{"formula": "monoclinic Li₂CaBr₄", "sg": "No. 12", "xc": "PBEsol", "volume of the conventional unit cell (Z = 2) [Å³]": 388.8}
{"formula": "triclinic C₄N₅Se₃", "sg": "No. 2", "xc": "r2SCAN+D3(BJ)", "volume of the conventional unit cell (Z = 2) [Å³]": 350.1}
{"formula": "rhombohedral Li₃CuBr₆", "sg": "No. 146", "xc": "PBEsol", "volume of the conventional unit cell (hexagonal axes, Z = 3) [Å³]": 666.2}
{"formula": "orthorhombic Nb", "sg": "No. 70", "xc": "LDA", "volume of the conventional unit cell [Å³]": 139.5, "number of atoms in the cell": 8, "volume per atom [Å³]": 17.43}
{"formula": "hexagonal ScO", "sg": "No. 194", "xc": "MS-B86bl", "volume of the conventional unit cell (4 atoms) [Å³]": 45.65}
{"formula": "orthorhombic ScCoSn", "sg": "No. 62", "xc": "r²SCAN", "volume of the conventional unit cell [Å³]": 222.4, "number of formula units Z": 4}
{"formula": "hexagonal Zr₆NiGa₂", "sg": "No. 189", "xc": "r²SCAN", "volume of the conventional unit cell [Å³]": 179.5, "number of atoms in the cell": 9}
{"formula": "tetragonal Mo₂H", "sg": "No. 141", "xc": "PET-MAD-S 1.6 (machine-learned potential)", "volume of the conventional unit cell [Å³]": 268.7, "number of atoms in the cell": 24}